We ran r2SCAN+rVV10 on yttrium copper sulfide (YCuS2) (Pnma) and found that its unit cell volume (Z = 4) is 327.4 Å³. When mercury indium selenide (Hg3In2Se6) (R3) is calculated with r2SCAN+rVV10, the unit cell volume (hexagonal axes, Z = 3) is 951.7 Å³ and the volume per atom is 28.84 Å³. We ran r²SCAN on copper gallium oxide (CuGaO) (C2/m) and found that its unit cell volume (Z = 52) is 1771 Å³ and its volume per atom is 11.35 Å³. We ran PBEsol on Li4ZrCO6 (C2) and found that its unit cell volume (24 atoms) is 259.4 Å³.